First-principles data

According to HSE06+D3, fcc Ar has a conventional cell volume (4 atoms) of 175.2 Å³.
At the DFT (PBEsol) level, Ru5Al [P-6m2] shows a conventional cell volume (Z = 1) of 80.45 Å³.
At the r2SCAN meta-GGA level, Al$_{4}$PdTi$_{3}$ [P4/mmm] shows a conventional cell volume of 125.0 Å³, a number of atoms in the cell of 8 and a volume per atom of 15.63 Å³.
According to r2SCAN meta-GGA, SnV$_{3}$ [Cmcm] has a conventional cell volume of 250.6 Å³ and a number of atoms in the cell of 16.
According to r2SCAN meta-GGA, AgCaF$_{5}$ [P$\bar{1}$] has a conventional cell volume (14 atoms) of 226.9 Å³ and a volume per atom of 16.21 Å³.
At the DFT-LDA level, Pb$_{4}$S$_{2}$SeTe [Cmmm] shows a conventional cell volume of 433.4 Å³ and a number of atoms in the cell of 16.
According to r²SCAN+rVV10, As$_{2}$Bi$_{2}$Cs$_{5}$In$_{2}$Rb [C2/m] has a conventional cell volume of 2058 Å³ and a number of atoms in the cell of 48.
According to r2SCAN meta-GGA, CuO [P4$_{2}$/mmc] has a conventional cell volume of 42.92 Å³ and a number of formula units Z of 2.